DFT results

Within DFT-HSE06, cubic Ba2CaRuO6 [Fm-3m] (remark: not the ground state; doubtful: the run may have ended in a false, metastable or unconverged electronic or spin state) is found to have a density of states within about 0.2 eV of the Fermi level of 0.423 states/eV per atom. A film, in (110) orientation, of NiFe (film thickness ~9 Å, {100}-oriented with respect to the parent cubic axes, Ru in place of the outermost Fe) was studied in DFT-PBEsol, where its density of states within about 0.2 eV of the Fermi level equals 1.340 states/eV per atom, its spin polarisation near the Fermi level equals 5.67 % and its largest spin moment on one atom equals 2.619 μB. tetragonal Ta4Ir (1 0 0) [I4/m] (t_film = 3.6 Å) was studied in DFT-r2SCAN (remark: doubtful), where its density of states within about 0.2 eV of the Fermi level equals 0.875 states/eV per atom. orthorhombic Sc2Co2MnCuGe4 [C222] was studied in DFT-PBEsol, where its density of states within about 0.2 eV of the Fermi level equals 0.598 states/eV per atom, its spin polarisation near the Fermi level equals -1.75 %, its shear modulus (Hill average) equals 52.87 GPa, its Young's modulus (Hill average) equals 140.6 GPa, its largest spin moment on one atom equals 1.992 μB and its Poisson's ratio (Hill average) equals 0.330.